MgGeN₂ [I4̄2d], aluminum substitutional on germanium, in equilibrium with the competing phases the host would decompose into
functional: r²SCAN with HSE06 band edges
remark: further charges may be stable
defect formation energy ΔHD,q (q = +3, EF = EV): 2.80 eV
defect formation energy ΔHD,q (q = +2, EF = EV): 2.40 eV
defect formation energy ΔHD,q (q = 0, EF = EV): 1.97 eV
defect formation energy ΔHD,q (q = -1, EF = EV): 2.79 eV

AgIn2PSe2 [I-4m2], O on P's site, in the growth that favours it most
functional: r²SCAN+rVV10 with HSE06 band edges
remark: further charges may be stable
defect formation energy ΔHD,q (q = 0, EF = EV): 2.33 eV
defect formation energy ΔHD,q (q = -1, EF = EV): 3.33 eV

AuGaS2 [Cc], interstitial Ga, in the growth that favours it most
functional: r²SCAN with HSE06 band edges
defect formation energy ΔHD,q (q = +3, EF = EV): 2.09 eV
defect formation energy ΔHD,q (q = +2, EF = EV): 1.91 eV
defect formation energy ΔHD,q (q = +1, EF = EV): 1.96 eV
defect formation energy ΔHD,q (q = 0, EF = EV): 3.88 eV
defect formation energy ΔHD,q (q = -1, EF = EV): 4.91 eV

antifluorite Na₂Se [Fm3̄m], lithium interstitial, Δμ at the growth limit of lowest defect ΔHf
functional: r²SCAN+rVV10 with HSE06 band edges
defect formation energy ΔHD,q (q = +1, EF = EV): -1.73 eV
defect formation energy ΔHD,q (q = 0, EF = EV): 1.23 eV

Ba(ClO₃)₂·H₂O [C2/c], fluorine substitutional on oxygen, Wyckoff 4e, x = 0, y = 0.8, z = 0.25, equilibrated with the competing phases the compound would decompose into
functional: r²SCAN with HSE06 band edges
remark: further charges may be stable
defect formation energy ΔHD,q (q = +1, EF = EV): 0.10 eV
defect formation energy ΔHD,q (q = 0, EF = EV): 2.90 eV
defect formation energy ΔHD,q (q = -1, EF = EV): 6.58 eV

SrCuScSe2S [Cmcm], N on Se's site, in the growth that favours it most
functional: r²SCAN with HSE06 band edges
remark: further charges may be stable
defect formation energy ΔHD,q (q = 0, EF = EV): 3.04 eV
defect formation energy ΔHD,q (q = -1, EF = EV): 3.18 eV

KCuS [Pnma], sulfur vacancy, Δμ at the growth limit of lowest defect ΔHf
functional: r²SCAN+rVV10 with HSE06 band edges
remark: further charges may be stable
defect formation energy ΔHD,q (q = +1, EF = EV): 2.01 eV
defect formation energy ΔHD,q (q = 0, EF = EV): 2.53 eV

smithsonite (ZnCO₃) [R3̄c], magnesium substitutional on zinc, Δμ at the growth limit of lowest defect ΔHf
functional: r²SCAN with HSE06 band edges
defect formation energy ΔHD,q (q = 0, EF = EV): -0.09 eV

InAl₂As₃ [Cc], aluminum vacancy, under growth conditions most conducive to the defect, on the 4a site at (0.0, 0.25, 0.5)
functional: r²SCAN+rVV10 with HSE06 band edges
remark: further charges may be stable
defect formation energy ΔHD,q (q = +1, EF = EV): 1.79 eV
defect formation energy ΔHD,q (q = 0, EF = EV): 2.99 eV
defect formation energy ΔHD,q (q = -1, EF = EV): 4.02 eV
defect formation energy ΔHD,q (q = -2, EF = EV): 4.80 eV
defect formation energy ΔHD,q (q = -3, EF = EV): 5.79 eV

SrTiO3 [R-3c], Li on Sr's site, in the growth that favours it most
functional: r²SCAN with HSE06 band edges
remark: By its imaginary polar vibration the perfect crystal would distort at 0 K, and these numbers are for the undistorted form
defect formation energy ΔHD,q (q = +1, EF = EV): 1.73 eV
defect formation energy ΔHD,q (q = -1, EF = EV): 2.80 eV

Ba₃Ti₂O₇ [Fmm2], tantalum substitutional on titanium, Δμ at the growth limit of lowest defect ΔHf
functional: r²SCAN with HSE06 band edges
remark: further charges may be stable
defect formation energy ΔHD,q (q = +1, EF = EV): -3.36 eV

1T-HfSe₂ [P3̄m1], zirconium substitutional on hafnium, Δμ at the growth limit of lowest defect ΔHf
functional: r²SCAN+rVV10 with HSE06 band edges
defect formation energy ΔHD,q (q = 0, EF = EV): 0.02 eV

alpha-Al₂O₃ [R3̄c], arsenic substitutional on aluminum, Δμ at the growth limit of lowest defect ΔHf
functional: r²SCAN with HSE06 band edges
defect formation energy ΔHD,q (q = -4, EF = EV): 31.39 eV

As2Se3 [C2/m], interstitial As, in the growth that favours it most
functional: r²SCAN+rVV10 with HSE06 band edges
remark: further charges may be stable
defect formation energy ΔHD,q (q = +3, EF = EV): 0.21 eV
defect formation energy ΔHD,q (q = +2, EF = EV): 1.12 eV
defect formation energy ΔHD,q (q = +1, EF = EV): 1.84 eV

K2NiF4-type Ca₂SiO₄ [I4/mmm], nitrogen substitutional on oxygen, Wyckoff position 4c at (0, 0.5, 0), growth conditions giving the defect its lowest formation energy
functional: r²SCAN with HSE06 band edges
defect formation energy ΔHD,q (q = 0, EF = EV): 1.95 eV
defect formation energy ΔHD,q (q = -1, EF = EV): 4.24 eV

BaCa2(CO3)2F2 [Cmcm], Ba vacancy, in the growth that favours it most
functional: r²SCAN with HSE06 band edges
remark: further charges may be stable
defect formation energy ΔHD,q (q = -1, EF = EV): 4.79 eV
defect formation energy ΔHD,q (q = -2, EF = EV): 7.01 eV